Calculated properties

- half-Heusler TiRhSb (space group F-43m): r²SCAN+rVV10 unit cell volume (Z = 4) 225.5 Å³, volume per atom 18.79 Å³
- ZnBiSb (space group C2/m): r2SCAN conventional cell volume (Z = 4) 371.4 Å³
- antifluorite K2O (space group Fm-3m): PBE cell volume V (12 atoms) 272.8 Å³
- Be₂Cd₃STe₄ (space group Cm): PBEsol unit-cell volume (20 atoms) 535.6 Å³, volume per atom 26.78 Å³